According to HSE06+D3, HSbS₂ (C2/m) has a cell volume (Z = 4) of 345.5 Å³.
According to DFT-r2SCAN, Ir₂Zr₂Sc (Cmcm) has a cell volume (Z = 4) of 366.6 Å³.
At the r2SCAN+rVV10 level, BeTe (F-43m) shows a cell volume (8 atoms) of 179.1 Å³.
At the r2SCAN+rVV10 level, AuSbO₂ (P1̄) shows a cell volume of 1150 Å³ and a number of atoms in the cell of 80.
At the DFT-r2SCAN level, ZnMgO₂ (P3m1) shows a cell volume (4 atoms) of 47.23 Å³.
According to r2SCAN+U, Mg2VO4 (I41/amd) has a cell volume of 288.7 Å³ and a number of formula units Z of 4.
At the DFT-r2SCAN level, AlNi₂Pt₆ (C2/m) shows a cell volume of 255.1 Å³ and a number of formula units Z of 2.
According to SevenNet-l3i5 (machine-learned potential), Co₄Fe₃MnP₄ (Pm) has a cell volume (12 atoms) of 131.4 Å³.
According to r2SCAN+U, MnCuF₄ (P1̄) has a cell volume of 206.5 Å³ and a number of atoms in the cell of 18.
According to DFT-r2SCAN, Zn₂PbO₄ (Cmmm) has a cell volume (14 atoms) of 171.8 Å³ and a volume per atom of 12.27 Å³.
At the SevenNet-0 (machine-learned potential) level, TaLuO₄ (P4̄m2) shows a cell volume of 66.93 Å³ and a number of atoms in the cell of 6.
At the HISS level, Ag2P (Fm-3m) shows a cell volume (Z = 4) of 222.5 Å³.
According to DFT (LDA), Cu2PN2Br (P-6m2) has a cell volume of 67.58 Å³ and a number of atoms in the cell of 6.
According to PET-OMAD-S (machine-learned potential), CdZnSe2 (P3m1) has a cell volume (12 atoms) of 302.4 Å³.
At the DFT-r2SCAN level, Fe₂CaB₂ (I4/mmm) shows a cell volume of 130.7 Å³, a number of atoms in the cell of 10 and a volume per atom of 13.07 Å³.
At the DFT-PBE level, AlGa₂InAs₄ (R3m) shows a cell volume (hexagonal axes) of 602.6 Å³, a number of atoms in the cell of 24 and a volume per atom of 25.11 Å³.
At the TM level, MoHfSi₄ (P4/mmm) shows a cell volume of 86.27 Å³, a number of formula units Z of 1 and a volume per atom of 14.38 Å³.
At the DFT-r2SCAN level, ZnH₂S₂O₈ (P2₁/c) shows a cell volume (26 atoms) of 290.2 Å³.
According to SevenNet-0 (machine-learned potential), Ag4NpO5 (I4/m) has a cell volume of 307.5 Å³ and a number of formula units Z of 2.
At the DFT-r2SCAN level, IrNiEu (Cmcm) shows a cell volume (24 atoms) of 410.6 Å³.
According to SevenNet-l3i5 (machine-learned potential), ZrOSe (P2₁3) has a cell volume (12 atoms) of 204.7 Å³.
At the MACE-MPA-0 (machine-learned potential) level, InAs (P6₃/mmc) shows a cell volume (4 atoms) of 96.27 Å³.
According to SevenNet-0 (machine-learned potential), EuMg5Ga2 (Immm) has a cell volume (Z = 2) of 378.4 Å³ and a volume per atom of 23.65 Å³.
According to HSE06+D3(BJ), WSSe (Cm) has a cell volume of 214.5 Å³ and a number of formula units Z of 4.
According to SevenNet-0 (machine-learned potential), SnPbBaO₄ (Cmc2₁) has a cell volume (28 atoms) of 470.6 Å³ and a volume per atom of 16.81 Å³.
According to SevenNet-l3i5 (machine-learned potential), Ni₃Pd₂RuSi₃ (Amm2) has a cell volume (Z = 2) of 227.0 Å³.
According to r2SCAN+D3(BJ), YInNa₂I₆ (R3) has a cell volume (hexagonal axes, 30 atoms) of 1202 Å³.
At the EAM (force field) level, AlTa₃ (Pm3̄n) shows a cell volume (8 atoms) of 149.5 Å³.
At the SevenNet-l3i5 (machine-learned potential) level, Na4OI2 (I4/mmm) shows a cell volume (14 atoms) of 357.0 Å³ and a volume per atom of 25.50 Å³.
According to r2SCAN+D3(BJ), GaScAu₂Se₄ (P3̄m1) has a cell volume of 194.7 Å³, a number of atoms in the cell of 8 and a volume per atom of 24.33 Å³.
At the DFT-r2SCAN level, SnLu₃Se₂ (Immm) shows a cell volume (Z = 2) of 294.7 Å³.
At the DFT-PBEsol level, CoPtB₂ (Pmn2₁) shows a cell volume of 74.49 Å³ and a number of atoms in the cell of 8.